Simulation summary

Calculations on CB electrons in Cs2CdFe(CN)6 [No. 225] with r2SCAN + spin-orbit coupling yield a (PF/τ)_max (300 K) of 14 ×10¹⁰ W/(m K² s), a (PF/τ)_max (600 K) of 18 ×10¹⁰ W/(m K² s) and a (PF/τ)_max (900 K) of 23 ×10¹⁰ W/(m K² s).
With r2SCAN+rVV10, we obtain for CsCd2InBr8 [No. 2] an electric field gradient Vzz at Cs of -6.03 ×10²¹ V/m², a ηQ(Cs) of 0.29, a size of the Cs NMR quadrupolar coupling CQ of 0.500 MHz, a frequency of the uppermost Cs NQR line of 0.106 MHz, an electric field gradient Vzz at Cd of 3.36 ×10²¹ V/m² and a ηQ(Cd) of 0.70.
Calculations on Cd2Ga3CrO8 [No. 166] with r2SCAN+U yield a calculated direct band gap of 2.18 eV.
With diffusion Monte Carlo on cohesion (with LDA's fixed nodes), we obtain for ZrSe3 [P21/m] an atomisation energy per atom calculated with diffusion QMC of 4.68 eV/atom.
Calculations on F-43m GaAs(110) on P42/mnm SnO2(100) with r2SCAN+rVV10 with HSE06 band edges yield a barrier height for holes going from GaAs to SnO2 of 3.20 eV and a barrier height for electrons going from SnO2 to GaAs of 1.65 eV.
With PBEsol+DMFT at 600 K with a fixed double counting, paramagnetic, we obtain for MnPt3Cu4 [No. 71] (double counting: fixed, bands: pbesol, kelvin: 600) a DMFT bandgap Eg in the PM phase of 0.0 eV, a largest PM-state long-lived site magnetic moment along one axis calculated with DMFT of 3.92 Bohr magnetons and a largest DMFT instantaneous on-site magnetic moment (z component) of 4.03 Bohr magnetons.
Calculations on Ti3TeS8 [R-3m] with r2SCAN+rVV10 yield an energy offset between the first and second valence bands of 0.40 eV.
Calculations on FeAmTeO6 [No. 163] with r2SCAN+U yield an electric field gradient Vzz at Fe of 2.53 ×10²¹ V/m², a ηQ(Fe) of 0.15, an electric field gradient Vzz at Te of 1.94 ×10²¹ V/m², a ηQ(Te) of 0.45, an electric field gradient Vzz at O of 9.73 ×10²¹ V/m² and a ηQ(O) of 0.54.
Calculations on Rh3BSb [P-1] with DFT (r2SCAN) yield a NN B–B separation of 1.81 Å, a dNN(Rh–B) of 2.08 Å and a dNN(Rh–Sb) of 2.55 Å.
With r2SCAN+rVV10, we obtain for I4/mmm Y2BiO2(101) on Pm-3m NiAl(110) a work of separation of 1.44 J/m^2, a shortest distance across the interface of 1.89 Å and a contact potential difference Φ(Y2BiO2) − Φ(NiAl) of -0.94 eV.
With hybrid DFT (HSE06), we obtain for Al(Zn) in defect chalcopyrite ZnGa2S4 [No. 82] (remark: further charges may be stable) a charge-state transition level (-/+) referenced to the VBM of 3.46 eV and a charge-state transition level (-/+) under the CBM of 0.08 eV.
Calculations on TiNi6Zn5 [P2/m] with DFT (r2SCAN) yield an average QTAIM atomic volume of Ti of 9.2 Å³, an average QTAIM atomic volume of Ni of 12.6 Å³ and an average QTAIM atomic volume of Zn of 11.4 Å³.
With DFT (r2SCAN), we obtain for Va(Ge) (q = 0) in ordered Sn0.25Ge0.75Te [No. 160] (32-site supercell) a calculated largest gap near EF of 0.366 eV and a calculated energy gap between occupied and unoccupied states of 0.000 eV.
Calculations on BaBeAsH [No. 129] with DFT (r2SCAN) yield an electron DOS effective mass of 0.46 m_0, an electron effective density of states (Nc) at 300 K of 7.8e+18 cm⁻³, an energy of the next conduction band above the lowest one of 0.16 eV, an effective mass of a hole (m*h) of 0.84 m_0, an effective hole mass for density of states calculations of 2.8 m_0 and a valence band effective density of states Nv at 300 K of 1.2e+20 cm⁻³.
With r2SCAN+rVV10, we obtain for InGaAs2(100) [zincblende (110)] on top of PbTe(100) a work of separation of 0.419 J/m^2, a shortest distance across the interface of 2.93 Å and an interface dipole potential step ΔV of 0.285 eV.
With DFT (PBEsol), we obtain for DyCuPb [No. 186] (remark: 4f moments left out) a net spin moment of 0.0 Bohr magnetons per atom.
With hybrid DFT (HSE06), we obtain for InGaTeO6 [No. 150] a calculated direct band gap of 3.55 eV and a calculated E_gap with SO coupling of 3.55 eV.
Calculations on B13C2(01-12) on top of hexagonal GaN(11-20) with r2SCAN+rVV10 (remark: this method failed a lab check: work of separation) yield a work of separation of 3.96 J/m^2.
Calculations on Eu3SbN [Pm-3m] with r2SCAN+rVV10 yield a formation energy of -1.3 eV/atom.
With DFT (r2SCAN), we obtain for Zr12AuIn3 [P4/mmm] an unscreened plasma frequency of 3.14 eV, a square root of the mean-square Fermi velocity of 3.05 ×10⁵ m/s, a λ × ρ0 of 16.1 ×10⁻¹⁶ Ω m², a min. plasma freq. of 2.90 eV, a largest principal plasma frequency of 3.26 eV and a resistivity × MFP along the best axis of 14.8 ×10⁻¹⁶ Ω m².
Calculations on Y2OS [No. 129] with DFT (r2SCAN) yield a small-sphere absorption in water over the 400–700 nm range of 35 μm²/μm³ and a small-sphere absorption in water over the 700–1350 nm range of 7.8 μm²/μm³.
With PET-OMat-S (machine-learned potential), we obtain for NiSbO2 [No. 20] an arithmetic mean of the Voigt and Reuss shear moduli of 37.17 GPa, a Hill Young's modulus EH of 93.67 GPa, a Poisson's ratio (Hill) of 0.260, a polycrystalline longitudinal elastic wave velocity vl of 4.274 km s⁻¹, a transverse sound velocity vt of the polycrystalline aggregate of 2.434 km s⁻¹ and a Debye temperature from elastic constants of 333.8 K.
With DFT (r2SCAN), we obtain for Ba2Ag3Sn6 [No. 189] a dNN(Ag–Sn) of 2.78 Å and a dNN(Ba–Sn) of 3.57 Å.
With DFT (r2SCAN), we obtain for Ti4AlC2Sb [P-6m2] (remark: metallic, and in good metals electrons carry most of the heat) a Pugh's ductility index (B/G) of 1.47, a longitudinal sound velocity of 7.27 km s⁻¹, a transverse elastic wave velocity vt of 4.34 km s⁻¹, an average sound speed v_avg of 4.81 km s⁻¹, a Debye temperature of 588 K and a theoretical minimum κL of 1.5 W m-1 K-1.